[HSE06] Sr₃SnO₅ in I4/mcm: calculated band-gap energy = 2.69 eV
[r²SCAN] NbCrPt₅ in Amm2: mean atomic volume = 15.2 A^3/atom
[r²SCAN] Ba2Pd2Al in Fdd2: Pd quadrupolar coupling magnitude = 157 MHz, max. NQR freq. (Pd) = 43.2 MHz, Vzz at the Al nucleus = -1.60 ×10²¹ V/m², ηQ(Al) = 0.84, Al quadrupolar coupling magnitude = 5.68 MHz, max. NQR freq. (Al) = 1.54 MHz
[r2SCAN + SOC] Tl₃VS₄ in I-43m, holes in the valence band: absolute Seebeck coefficient S(T = 300 K) at doping level N = 1e+18 cm⁻³ = 722 uV/K, absolute Seebeck coefficient S(T = 300 K) at doping level N = 1e+19 cm⁻³ = 524 uV/K, absolute Seebeck coefficient S(T = 300 K) at doping level N = 1e+20 cm⁻³ = 328 uV/K, absolute Seebeck coefficient S(T = 300 K) at doping level N = 1e+21 cm⁻³ = 147 uV/K